First-principles data

DFT (r2SCAN) gives tetragonal Be₄Te₃Se (No. 115) a beryllium phonon band centre of 444 1/cm, a tellurium phonon band centre of 124 1/cm and a selenium phonon band centre of 154 1/cm. DFT (r2SCAN) gives tetragonal Ag₂SrP₄O₁₂ (No. 125) a silver phonon band centre of 79 1/cm, a strontium phonon band centre of 134 1/cm, a phosphorus phonon band centre of 628 1/cm and an oxygen phonon band centre of 516 1/cm. DFT (r2SCAN) predicts that tetragonal Ni₂SrGe₂ (No. 139) has a strontium phonon band centre of 122 1/cm, a nickel phonon band centre of 160 1/cm and a germanium phonon band centre of 160 1/cm. DFT (r2SCAN) gives orthorhombic Al₅Co₆Si (No. 65) a cobalt phonon band centre of 227 1/cm, an aluminum phonon band centre of 337 1/cm and a silicon phonon band centre of 310 1/cm.